DFT results

Ga<sub>4</sub>SnO<sub>7</sub> (space group Pmn2<sub>1</sub>, #31) by r2SCAN → rms displacement along one axis at 0 K (Ga) 0.040 Å, rms displacement along one axis at 0 K (Sn) 0.040 Å, rms displacement along one axis at 0 K (O) 0.061 Å
orthorhombic LaTiO3 (space group Pnma) by r²SCAN+U → rms displacement along one axis at 0 K (La) 0.034 Å, rms displacement along one axis at 0 K (Ti) 0.037 Å, rms displacement along one axis at 0 K (O) 0.058 Å
Pt<sub>6</sub>Si<sub>5</sub> (space group P2<sub>1</sub>/m, #11) by r2SCAN → rms displacement along one axis at 0 K (Pt) 0.031 Å, rms displacement along one axis at 0 K (Si) 0.048 Å
NiTiF<sub>6</sub> (space group R-3, #148) by r²SCAN+U → rms displacement along one axis at 0 K (Ni) 0.041 Å, rms displacement along one axis at 0 K (Ti) 0.039 Å, rms displacement along one axis at 0 K (F) 0.064 Å
minyulite (KAl<sub>2</sub>(PO<sub>4</sub>)<sub>2</sub>F·4H<sub>2</sub>O) by r²SCAN+rVV10 → rms displacement along one axis at 0 K (K) 0.063 Å, rms displacement along one axis at 0 K (Al) 0.045 Å, rms displacement along one axis at 0 K (H) 0.133 Å, rms displacement along one axis at 0 K (P) 0.040 Å, rms displacement along one axis at 0 K (O) 0.060 Å, rms displacement along one axis at 0 K (F) 0.057 Å
Li<sub>3</sub>LaBi<sub>2</sub> (space group P-3m1, #164) by r2SCAN → rms displacement along one axis at 0 K (Li) 0.100 Å, rms displacement along one axis at 0 K (La) 0.038 Å, rms displacement along one axis at 0 K (Bi) 0.036 Å
beta-CdUO<sub>4</sub> by r2SCAN → rms displacement along one axis at 0 K (Cd) 0.037 Å, rms displacement along one axis at 0 K (U) 0.027 Å, rms displacement along one axis at 0 K (O) 0.062 Å
Ta3Co5B2 (space group P4/mbm) by r2SCAN → rms displacement along one axis at 0 K (Ta) 0.027 Å, rms displacement along one axis at 0 K (Co) 0.038 Å, rms displacement along one axis at 0 K (B) 0.058 Å
n = 2 Ruddlesden–Popper Sr<sub>3</sub>Ti<sub>2</sub>O<sub>7</sub> by r2SCAN → rms displacement along one axis at 0 K (Sr) 0.040 Å, rms displacement along one axis at 0 K (Ti) 0.039 Å, rms displacement along one axis at 0 K (O) 0.060 Å
Ba<sub>5</sub>SnTe<sub>6</sub> (space group C2/m, #12) by r²SCAN+rVV10 → rms displacement along one axis at 0 K (Ba) 0.042 Å, rms displacement along one axis at 0 K (Sn) 0.055 Å, rms displacement along one axis at 0 K (Te) 0.044 Å
Rb<sub>2</sub>NaCoF<sub>6</sub> (space group Immm, #71) by r²SCAN+U → rms displacement along one axis at 0 K (Rb) 0.049 Å, rms displacement along one axis at 0 K (Na) 0.061 Å, rms displacement along one axis at 0 K (Co) 0.040 Å, rms displacement along one axis at 0 K (F) 0.069 Å
MnTiO<sub>3</sub> (space group R3c, #161) by r²SCAN+U → rms displacement along one axis at 0 K (Mn) 0.044 Å, rms displacement along one axis at 0 K (Ti) 0.038 Å, rms displacement along one axis at 0 K (O) 0.055 Å
E-type Ho<sub>2</sub>Si<sub>2</sub>O<sub>7</sub> (space group Pnma, #62) by r2SCAN → rms displacement along one axis at 0 K (Ho) 0.030 Å, rms displacement along one axis at 0 K (Si) 0.040 Å, rms displacement along one axis at 0 K (O) 0.056 Å
SrAt<sub>2</sub> (space group P-3m1, #164) by r²SCAN+rVV10 → rms displacement along one axis at 0 K (Sr) 0.051 Å, rms displacement along one axis at 0 K (At) 0.046 Å
MgIn<sub>2</sub>S<sub>4</sub> (space group I-42m, #121) by r²SCAN+rVV10 → rms displacement along one axis at 0 K (Mg) 0.061 Å, rms displacement along one axis at 0 K (In) 0.042 Å, rms displacement along one axis at 0 K (S) 0.055 Å
BaSrCuO<sub>3</sub> (space group C2/m, #12) by r2SCAN → rms displacement along one axis at 0 K (Ba) 0.035 Å, rms displacement along one axis at 0 K (Sr) 0.039 Å, rms displacement along one axis at 0 K (Cu) 0.039 Å, rms displacement along one axis at 0 K (O) 0.060 Å
MgCdS2 (space group P-4m2) by r2SCAN → rms displacement along one axis at 0 K (Mg) 0.060 Å, rms displacement along one axis at 0 K (Cd) 0.046 Å, rms displacement along one axis at 0 K (S) 0.054 Å
Te<sub>4</sub>O<sub>9</sub> (space group R-3, #148) by r²SCAN+rVV10 → rms displacement along one axis at 0 K (Te) 0.033 Å, rms displacement along one axis at 0 K (O) 0.059 Å
Cs<sub>3</sub>FeBr<sub>5</sub> (space group I4/mcm, #140) by r²SCAN+U+rVV10 → rms displacement along one axis at 0 K (Cs) 0.052 Å, rms displacement along one axis at 0 K (Fe) 0.054 Å, rms displacement along one axis at 0 K (Br) 0.060 Å
SrMgIn<sub>3</sub> (space group I-4m2, #119) by r2SCAN → rms displacement along one axis at 0 K (Sr) 0.050 Å, rms displacement along one axis at 0 K (Mg) 0.065 Å, rms displacement along one axis at 0 K (In) 0.044 Å
PbInBr3 (space group P21/m) by r²SCAN+rVV10 → rms displacement along one axis at 0 K (Pb) 0.044 Å, rms displacement along one axis at 0 K (In) 0.060 Å, rms displacement along one axis at 0 K (Br) 0.059 Å
YPt<sub>2</sub>Si<sub>2</sub> (space group P4/nmm, #129) by r2SCAN → rms displacement along one axis at 0 K (Y) 0.039 Å, rms displacement along one axis at 0 K (Pt) 0.032 Å, rms displacement along one axis at 0 K (Si) 0.047 Å
Ba5Re3O15Cl (space group P63cm) by r2SCAN → rms displacement along one axis at 0 K (Ba) 0.039 Å, rms displacement along one axis at 0 K (Re) 0.031 Å, rms displacement along one axis at 0 K (O) 0.063 Å, rms displacement along one axis at 0 K (Cl) 0.069 Å
Nd<sub>3</sub>NiAlS<sub>7</sub> (space group P6<sub>3</sub>, #173) by r2SCAN → rms displacement along one axis at 0 K (Nd) 0.037 Å, rms displacement along one axis at 0 K (Ni) 0.047 Å, rms displacement along one axis at 0 K (Al) 0.051 Å, rms displacement along one axis at 0 K (S) 0.051 Å
YPt<sub>2</sub>B<sub>2</sub>C (space group I4/mmm, #139) by r2SCAN → rms displacement along one axis at 0 K (Y) 0.041 Å, rms displacement along one axis at 0 K (Pt) 0.030 Å, rms displacement along one axis at 0 K (B) 0.062 Å, rms displacement along one axis at 0 K (C) 0.060 Å
Cr<sub>2</sub>(PO<sub>4</sub>)I (space group P2<sub>1</sub>/c, #14) by r²SCAN+U → rms displacement along one axis at 0 K (Cr) 0.045 Å, rms displacement along one axis at 0 K (P) 0.039 Å, rms displacement along one axis at 0 K (O) 0.057 Å, rms displacement along one axis at 0 K (I) 0.043 Å
K<sub>3</sub>SbO<sub>3</sub> (space group P2<sub>1</sub>3, #198) by r2SCAN → rms displacement along one axis at 0 K (K) 0.062 Å, rms displacement along one axis at 0 K (Sb) 0.042 Å, rms displacement along one axis at 0 K (O) 0.072 Å
NdPS (space group Pnma) by r2SCAN → rms displacement along one axis at 0 K (Nd) 0.034 Å, rms displacement along one axis at 0 K (P) 0.050 Å, rms displacement along one axis at 0 K (S) 0.049 Å
SrMn(SeO<sub>4</sub>)<sub>2</sub> (space group R-3, #148) by r²SCAN+U → rms displacement along one axis at 0 K (Sr) 0.051 Å, rms displacement along one axis at 0 K (Mn) 0.047 Å, rms displacement along one axis at 0 K (Se) 0.038 Å, rms displacement along one axis at 0 K (O) 0.065 Å
B2 FeCo (space group Pm-3m, #221) by r2SCAN → rms displacement along one axis at 0 K (Fe) 0.037 Å, rms displacement along one axis at 0 K (Co) 0.036 Å
SrSnS<sub>3</sub> (space group Cmcm, #63) by r2SCAN → rms displacement along one axis at 0 K (Sr) 0.045 Å, rms displacement along one axis at 0 K (Sn) 0.037 Å, rms displacement along one axis at 0 K (S) 0.053 Å
La2NHTe (space group I-4m2) by r2SCAN → rms displacement along one axis at 0 K (La) 0.035 Å, rms displacement along one axis at 0 K (N) 0.060 Å, rms displacement along one axis at 0 K (H) 0.135 Å, rms displacement along one axis at 0 K (Te) 0.040 Å